First-principles data

- tetragonal Sr2MnS2F2 (P-4m2): DFT (r2SCAN) hole mass (in the ab plane) 2.5 m_e
- tetragonal Ag2PbSeS (I4cm): r²SCAN+rVV10 hole mass (in the ab plane) 0.25 m_e, hole mass (along c) 2.7 m_e
- PbO (Cmce): r²SCAN+rVV10 hole mass (along c) 1.2 m_e, hole mass (along a) 2.2 m_e, hole mass (along b) 2.4 m_e
- stannite copper cadmium tin sulfide: DFT (r2SCAN) hole mass (in the ab plane) 0.86 m_e, hole mass (along c) 1.0 m_e
- monoclinic Tl2MnFeCl6 (C2/m): r²SCAN+U+rVV10 hole mass (at 16° from the normal to the bc plane) 2.9 m_e, hole mass (along b) 7.8 m_e, hole mass (at 16° from c) 14 m_e
- hexagonal zinc indium sulfide (P-3m1): r²SCAN+rVV10 hole mass (in the ab plane) 2.0 m_e, hole mass (along c) 37 m_e
- orthorhombic ordered Rb0.5Li0.5AcS2 (Cmcm): r²SCAN+rVV10 hole mass (along c) 1.1 m_e, hole mass (along a) 4.0 m_e, hole mass (along b) 7.9 m_e
- CdZn4Se5 (I-4m2): DFT (r2SCAN) hole mass (in the ab plane) 0.69 m_e, hole mass (along c) 0.84 m_e
- tetragonal CuIn5Te8 (P-42m): r²SCAN+rVV10 hole mass (in the ab plane) 0.50 m_e, hole mass (along c) 1.1 m_e
- monoclinic KV2(PO4)3 (Cc): r²SCAN+U hole mass (at 2° from a) 8.2 m_e, hole mass (at 2° from the normal to the ab plane) 27 m_e, hole mass (along b) 34 m_e
- orthorhombic CuVO4 (Imma): r²SCAN+rVV10 hole mass (along b) 0.90 m_e, hole mass (along a) 2.3 m_e, hole mass (along c) 19 m_e
- tetragonal indium(III) selenide (I41md): r²SCAN+rVV10 hole mass (in the ab plane) 0.85 m_e, hole mass (along c) 2.8 m_e
- GdBiCr2O8 (Imm2): r²SCAN+U hole mass (along a) 3.0 m_e, hole mass (along b) 3.3 m_e, hole mass (along c) 4.5 m_e
- rhombohedral ordered Na0.375Li0.625Br (R-3m): DFT (r2SCAN) hole mass (in the ab plane) 1.8 m_e, hole mass (along c) 2.3 m_e
- clinohedrite (CaZnSiO4·H2O): DFT (r2SCAN) hole mass (normal to the ab plane) 5.2 m_e, hole mass (along a) 9.0 m_e, hole mass (along b) 26 m_e
- monoclinic Rb2Sc2UTe6 (C2/m): r²SCAN+rVV10 hole mass (along a) 0.38 m_e, hole mass (along b) 0.84 m_e, hole mass (normal to the ab plane) 19 m_e
- MgCrF6 (R-3): r²SCAN+U hole mass (in the ab plane) 9.2 m_e, hole mass (along c) 21 m_e
- In3Ga2F9 (R-3c): DFT (r2SCAN) hole mass (in the ab plane) 4.4 m_e, hole mass (along c) 11 m_e
- rhombohedral Rb2NaAmI6 (R-3m): r²SCAN+rVV10 hole mass (in the ab plane) 1.9 m_e, hole mass (along c) 2.8 m_e
- orthorhombic Er3CrS6 (Pnnm): DFT (r2SCAN) hole mass (along b) 0.48 m_e, hole mass (along c) 0.87 m_e, hole mass (along a) 2.9 m_e
- C9H17NO6 (P21): r²SCAN+rVV10 hole mass (at 18° from [101]) 2.8 m_e, hole mass (along [10−1]) 45 m_e
- tetragonal Hf2Ni2InSb (I-42d): DFT (r2SCAN) hole mass (in the ab plane) 0.81 m_e, hole mass (along c) 0.84 m_e
- trigonal Ba2LaFe3O9 (P-3m1): r²SCAN+U hole mass (in the ab plane) 2.3 m_e, hole mass (along c) 3.2 m_e
- wurtz-kesterite Ag2FeSiS4: DFT (r2SCAN) hole mass (along b) 3.5 m_e, hole mass (at 4° from the normal to the bc plane) 15 m_e, hole mass (at 4° from c) 21 m_e
- CsTbGeS4 (P21): r²SCAN+rVV10 hole mass (along b) 0.38 m_e, hole mass (along a) 4.0 m_e
- Rb4H2ClF (P2/m): r²SCAN+rVV10 hole mass (along b) 3.5 m_e, hole mass (at 17° from a) 45 m_e
- orthorhombic Rb5AsSe4Cl2 (Amm2): r²SCAN+rVV10 hole mass (along b) 1.4 m_e, hole mass (along c) 1.8 m_e
- Na2CaI2Br2 (C2/m): r²SCAN+rVV10 hole mass (along b) 0.56 m_e, hole mass (at 5° from a) 2.0 m_e, hole mass (at 5° from the normal to the ab plane) 12 m_e
- triclinic C8H11ClN4S (P-1): r²SCAN+rVV10 hole mass (at 10° from [1−1−1]) 1.8 m_e, hole mass (at 17° from the normal to the bc plane) 3.0 m_e, hole mass (at 6° from [01−1]) 5.2 m_e
- triclinic TlBi2Cl7 (P-1): r²SCAN+rVV10 hole mass (at 14° from b) 1.1 m_e, hole mass (at 18° from [1−11]) 2.1 m_e, hole mass (at 30° from [10−1]) 6.3 m_e
- trigonal CsTlPbBr6 (P312): r²SCAN+rVV10 hole mass (in the ab plane) 9.7 m_e, hole mass (along c) 13 m_e
- orthorhombic Cs3Pb2Cl4F3 (Imm2): r²SCAN+rVV10 hole mass (along c) 0.32 m_e, hole mass (along a) 0.80 m_e